DFT results

r²SCAN predicts that NiPdSi (No. 189) has a Drude plasma frequency of 3.8 eV, a Fermi velocity vF (rms) of 0.54 ×10⁶ m/s, an Allen–Dynes logarithmically averaged phonon energy of 16 meV, a λ-weighted rms phonon frequency √⟨ω²⟩ of 23 meV, an EPC constant λ × second moment of the phonon energy ⟨ω²⟩ of 130 meV² and a phonon energy ħω where cumulative λ(ω) reaches λ/2 of 14 meV.
PBEsol + SOC gives VWMo (No. 107) a Drude plasma frequency of 6.8 eV, a Fermi velocity vF (rms) of 0.79 ×10⁶ m/s, an Allen–Dynes logarithmically averaged phonon energy of 23 meV, a λ-weighted rms phonon frequency √⟨ω²⟩ of 27 meV, an EPC constant λ × second moment of the phonon energy ⟨ω²⟩ of 130 meV² and a phonon energy ħω where cumulative λ(ω) reaches λ/2 of 27 meV.
r²SCAN predicts that SrPt2Si (No. 180) has an a-axis plasma energy of 2.8 eV and a c-axis plasma frequency of 2.7 eV.
GGA-PBEsol predicts that Mn2FeGe3 (No. 65) has a spin-resolved plasma frequency (majority channel) of 3.6 eV, a majority-spin density of states at the Fermi level of 0.16 per eV per atom, a majority-spin electron–phonon coupling constant λ of 0.19, a majority-spin transport electron-phonon coupling constant of 0.18, a ħω_p (minority spin) of 2.2 eV and a minority-spin DOS at EF of 0.30 per eV per atom.
r²SCAN predicts that YNi3Ga2 (No. 191) has a Drude plasma frequency of 4.0 eV, a Fermi velocity vF (rms) of 0.44 ×10⁶ m/s, a sum of the spin-up and spin-down DOS at the Fermi energy of 0.46 per eV per atom, an electron-phonon interaction constant λel-ph of 0.30, a transport electron-phonon coupling constant of 0.31 and a phonon energy at which the cumulative transport electron-phonon coupling reaches half its total of 15 meV.
r²SCAN gives Nb2Ge (No. 140) a Drude plasma frequency of 3.3 eV, a Fermi velocity vF (rms) of 0.33 ×10⁶ m/s, a sum of the spin-up and spin-down DOS at the Fermi energy of 0.67 per eV per atom, an electron-phonon interaction constant λel-ph of 0.72, a transport electron-phonon coupling constant of 0.71 and a phonon energy at which the cumulative transport electron-phonon coupling reaches half its total of 16 meV.
PBEsol + SOC predicts that CaCu5-type SrPt5 has a Drude plasma frequency of 4.1 eV, a Fermi velocity vF (rms) of 0.49 ×10⁶ m/s, a sum of the spin-up and spin-down DOS at the Fermi energy of 0.50 per eV per atom, an electron-phonon interaction constant λel-ph of 0.30, a transport electron-phonon coupling constant of 0.34 and a phonon energy at which the cumulative transport electron-phonon coupling reaches half its total of 9.9 meV.
r²SCAN predicts that SmPdSb2 (No. 129) has a Drude plasma frequency of 4.3 eV, a Fermi velocity vF (rms) of 0.54 ×10⁶ m/s, an Allen–Dynes logarithmically averaged phonon energy of 8.6 meV, a λ-weighted rms phonon frequency √⟨ω²⟩ of 11 meV, an EPC constant λ × second moment of the phonon energy ⟨ω²⟩ of 93 meV² and a phonon energy ħω where cumulative λ(ω) reaches λ/2 of 8.5 meV.
PBEsol + SOC predicts that BaAu5 (No. 191) has a Drude plasma frequency of 4.4 eV, a Fermi velocity vF (rms) of 0.60 ×10⁶ m/s, a sum of the spin-up and spin-down DOS at the Fermi energy of 0.46 per eV per atom, an electron-phonon interaction constant λel-ph of 0.47, a transport electron-phonon coupling constant of 0.48 and a phonon energy at which the cumulative transport electron-phonon coupling reaches half its total of 6.7 meV.
r²SCAN predicts that TiSi (No. 63) has a Drude plasma frequency of 3.1 eV, a Fermi velocity vF (rms) of 0.42 ×10⁶ m/s, a sum of the spin-up and spin-down DOS at the Fermi energy of 0.30 per eV per atom, an electron-phonon interaction constant λel-ph of 0.16, a transport electron-phonon coupling constant of 0.16 and a phonon energy at which the cumulative transport electron-phonon coupling reaches half its total of 30 meV.
PBEsol + SOC gives maldonite (Au2Bi) a Drude plasma frequency of 3.9 eV, a Fermi velocity vF (rms) of 0.71 ×10⁶ m/s, a sum of the spin-up and spin-down DOS at the Fermi energy of 0.23 per eV per atom, an electron-phonon interaction constant λel-ph of 0.56, a transport electron-phonon coupling constant of 0.57 and a phonon energy at which the cumulative transport electron-phonon coupling reaches half its total of 5.3 meV.
PBEsol + SOC gives NaCl-type CdTe a Drude plasma frequency of 4.2 eV, a Fermi velocity vF (rms) of 0.54 ×10⁶ m/s, a sum of the spin-up and spin-down DOS at the Fermi energy of 0.61 per eV per atom, an electron-phonon interaction constant λel-ph of 1.01, a transport electron-phonon coupling constant of 2.13 and a phonon energy at which the cumulative transport electron-phonon coupling reaches half its total of 5.6 meV.